Q: What does r2SCAN give for the (10-11) surface plane of Al3YC3 (P6_3/mmc) (top layer a half layer of Y, then AlC)?
A: The out-of-plane displacement of outer yttrium atoms (positive away from the slab centre) is 0.05 Å.

Task: estimate the r2SCAN result for Mo2YLaC3 (Cm).
Answer: electron occupation of the 2p subshell per carbon atom 3.2 and centroid of the occupied C 2p PDOS (EF = 0) -3.57 eV